Computed values

We ran CHGNet 0.3.0 (machine-learned potential) on cubic perovskite cesium manganese fluoride and found that its unit cell volume is 83.84 Å³ and its number of atoms in the cell is 5.
We ran DFT-r2SCAN on HfTaAuN (space group P-3m1) and found that its unit-cell volume (8 atoms) is 121.5 Å³.
When Ni4HgSb (space group C2/m) is calculated with MACE-MPA-0 (machine-learned potential), the unit cell volume (12 atoms) is 168.9 Å³.
When GaAlSe3 (space group Cmc21) is calculated with r2SCAN+D3(BJ), the volume of the unit cell is 464.8 Å³ and the number of atoms in the cell is 20.
When silver(II) oxide (AgO) (space group P42/mmc) is calculated with PET-OMAD-S (machine-learned potential), the cell volume V (4 atoms) is 56.88 Å³.
We ran r2SCAN+rVV10 on ZnCr2O2Cl4 (space group C2/m) and found that its volume of the unit cell is 1373 Å³ and its number of formula units Z is 8.
We ran DFT-r2SCAN on ZrNi2Pt (space group Cmcm) and found that its cell volume is 224.8 Å³ and its number of formula units Z is 4.
We ran DFT-PBEsol on ordered Sn1.5Si0.5Pb (space group P3m1) and found that its unit cell volume is 409.2 Å³ and its number of atoms in the cell is 12.
When Sc4Fe3Ru (space group Im-3m) is calculated with MACE-MPA-0 (machine-learned potential), the cell volume is 255.4 Å³, the number of formula units Z is 2 and the volume per atom is 15.96 Å³.
When Ba2HFCl2 (space group P-4m2) is calculated with DFT-r2SCAN, the unit-cell volume (6 atoms) is 139.9 Å³.
When Sr3Sn2N2 (space group P21/m) is calculated with DFT-r2SCAN, the cell volume is 351.4 Å³ and the number of formula units Z is 2.
When Ca2Au2Ga (space group C2/m) is calculated with DFT-PBEsol, the volume of the conventional unit cell (Z = 2) is 224.5 Å³.
When TaNbMnNi5 (space group P21/m) is calculated with DFT-PBE, the volume of the conventional unit cell is 201.6 Å³, the number of atoms in the cell is 16 and the volume per atom is 12.60 Å³.
When CaCu2SnS4 (space group P3121) is calculated with DFT-HSE06, the conventional cell volume is 521.8 Å³ and the number of formula units Z is 3.
When Ga4TeS3 (space group P3m1) is calculated with rVV10, the conventional cell volume is 197.4 Å³ and the number of formula units Z is 1.
When TaNb2SbO10 (space group Pm) is calculated with DFT-r2SCAN, the unit cell volume is 193.6 Å³ and the number of formula units Z is 1.
When Ge2Sn3O10 (space group Cmmm) is calculated with MACE-MPA-0 (machine-learned potential), the cell volume V is 683.0 Å³ and the number of formula units Z is 4.
When Ti4C3O (space group R-3m) is calculated with DFT-r2SCAN, the cell volume (hexagonal axes, Z = 3) is 242.7 Å³.
We ran optPBE-vdW on Dy2CuAu (space group Fm-3m) and found that its volume of the conventional unit cell is 367.4 Å³, its number of atoms in the cell is 16 and its volume per atom is 22.96 Å³.
When orthorhombic calcium chloride (space group Pnnm) is calculated with DFT-PBE, the cell volume is 173.8 Å³, the number of atoms in the cell is 6 and the volume per atom is 28.97 Å³.
We ran DFT-PBEsol on Cu3S (space group Cmcm) and found that its unit cell volume (16 atoms) is 203.5 Å³ and its volume per atom is 12.72 Å³.
We ran DFT (LDA) on LuAgZnP2 (space group P3m1) and found that its cell volume V is 87.78 Å³ and its number of atoms in the cell is 5.
When La2TcN3 (space group Immm) is calculated with DFT-r2SCAN, the conventional cell volume is 187.0 Å³ and the number of atoms in the cell is 12.
We ran r2SCAN+D3(BJ) on La3YO4Br2I2 (space group I4mm) and found that its conventional cell volume (24 atoms) is 564.6 Å³ and its volume per atom is 23.52 Å³.